DFT results

Q: What does r²SCAN give for Ir9Sc2Sr (R-3m, rhombohedral)?
A: The nearest neighbours (Ir–Ir) is 2.60 Å, the nearest neighbours (Sc–Ir) is 2.98 Å and the nearest neighbours (Sr–Ir) is 3.04 Å.

Task: estimate the r2SCAN+U result for RaPuF6 (R-3m).
Answer: nearest neighbours (Pu–F) 2.17 Å and nearest neighbours (Ra–F) 2.68 Å

Q: What does r²SCAN give for In2Au3Ag6 (C2/m, monoclinic)?
A: The nearest neighbours (Ag–Ag) is 2.86 Å and the nearest neighbours (Au–In) is 2.92 Å.

Q: What does r²SCAN give for Pd7Te (Fm-3m, cubic)?
A: The nearest neighbours (Pd–Pd) is 2.81 Å and the nearest neighbours (Pd–Te) is 2.81 Å.

Task: estimate the r²SCAN result for BaPd2SnS4 (C2).
Answer: nearest neighbours (Pd–S) 2.35 Å, nearest neighbours (Sn–S) 2.43 Å and nearest neighbours (Ba–S) 3.22 Å

Q: What does r2SCAN+rVV10 give for HgFrPo (Immm, orthorhombic)?
A: The nearest neighbours (Hg–Hg) is 2.75 Å, the nearest neighbours (Hg–Po) is 2.94 Å and the nearest neighbours (Fr–Hg) is 3.94 Å.

Q: What does r²SCAN give for Pd6HfSc5 (Immm, orthorhombic)?
A: The nearest neighbours (Hf–Pd) is 2.79 Å and the nearest neighbours (Sc–Pd) is 2.83 Å.

Task: estimate the r²SCAN result for Mg2Sb (C2/m, monoclinic).
Answer: nearest neighbours (Mg–Sb) 2.91 Å

Task: estimate the r²SCAN result for ordered HfNi2Ga0.5Al0.5 (P-3m1, trigonal).
Answer: nearest neighbours (Ni–Al) 2.43 Å, nearest neighbours (Ni–Ga) 2.43 Å and nearest neighbours (Hf–Ni) 2.68 Å

Q: What does r2SCAN+U give for MnRb3F7 (P4/mbm, tetragonal)?
A: The nearest neighbours (Mn–F) is 1.81 Å and the nearest neighbours (Rb–F) is 2.78 Å.

Q: What does r²SCAN give for Mg4IrAg3 (P4/mmm)?
A: The nearest neighbours (Mg–Ir) is 2.69 Å and the nearest neighbours (Mg–Ag) is 2.85 Å.

Task: estimate the r2SCAN+rVV10 result for ThSbNSe2 (P4/nmm, tetragonal).
Answer: nearest neighbours (Th–N) 2.34 Å and nearest neighbours (Sb–Se) 2.54 Å

Q: What does r²SCAN give for AlVTi (C2/m, monoclinic)?
A: The nearest neighbours (V–V) is 2.56 Å, the nearest neighbours (Ti–V) is 2.65 Å and the nearest neighbours (V–Al) is 2.72 Å.

Q: What does r²SCAN give for NiCeLaSe4 (P2_1/m, monoclinic)?
A: The nearest neighbours (Ni–Se) is 2.31 Å, the nearest neighbours (Ce–Se) is 2.97 Å and the nearest neighbours (La–Se) is 3.00 Å.

Q: What does r²SCAN give for GaNi8Si2 (C2/m, monoclinic)?
A: The nearest neighbours (Ni–Si) is 2.25 Å and the nearest neighbours (Ni–Ga) is 2.37 Å.

Q: What does r2SCAN+rVV10 give for C28H22CuF12N8OP2 (C2, monoclinic)?
A: The nearest neighbours (O–H) is 0.97 Å, the nearest neighbours (C–H) is 1.08 Å, the nearest neighbours (N–N) is 1.31 Å, the nearest neighbours (C–N) is 1.33 Å, the nearest neighbours (P–F) is 1.61 Å and the nearest neighbours (Cu–N) is 1.97 Å.